First-principles data

compound  space group  method  result
Mg8AuBe7Si16P32  I-4  r2SCAN  unit cell volume 2426 Å³; number of formula units Z 2; volume per atom 18.95 Å³
YNiAuZn  R3m  vdW-DF-C09  conventional cell volume (hexagonal axes, 12 atoms) 212.1 Å³; volume per atom 17.67 Å³
KCuAsO4  I-4  r2SCAN+U  unit cell volume 224.4 Å³; number of formula units Z 2
hexagonal AlGaInAs3  P63mc, No. 186  r2SCAN  unit-cell volume (Z = 2) 295.8 Å³; volume per atom 24.65 Å³
tetragonal PbHfMg2  P4/mmm, No. 123  PET-OMAD-S (machine-learned potential)  volume of the unit cell 85.97 Å³; number of formula units Z 1
tetragonal AuCuCs2Cl6  I4/mmm, No. 139  SOGGA11  unit cell volume 907.8 Å³; number of atoms in the cell 20
C15 Al2Sc  -  HSE06  cell volume V 433.4 Å³; number of formula units Z 8
VWMoSi6  Fmm2  rev-vdW-DF2  cell volume 483.5 Å³; number of formula units Z 4; volume per atom 13.43 Å³